Computed values

Fe4Co8Al3Si (R-3m, No. 166) by DFT (r2SCAN) => bare plasma frequency ω_pl 5.42 eV, root-mean-square Fermi velocity 8.54 ×10⁵ m/s, electrical resistivity times electron MFP 14.5 ×10⁻¹⁶ Ω m², ω_p,min 5.12 eV, ω_p,max 5.56 eV, best-axis ρλ 13.7 ×10⁻¹⁶ Ω m²
rhombohedral Bi2Te2Se(0001)/cubic InAs(111)A by r2SCAN+rVV10 => work per unit area to separate the interface into two free surfaces 0.38 J/m², shortest distance across the interface 3.19 Å
Hf4TlGaPbN2 (P3m1, No. 156) by DFT (r2SCAN) => formation energy ΔE_cp relative to the most competing phases 121 meV atom⁻¹, cohesive energy 5.69 eV/atom
Ti2TaSi2 (P4/mbm, No. 127), double counting: fixed, bands: pbesol, kelvin: 600 by PBEsol+DMFT at 600 K with a fixed double counting => percentage of magnetic-ion-derived states at the poorer edge of the DMFT gap E_g, reported as 0 if E_g is zero or set by a wide band 0.00 %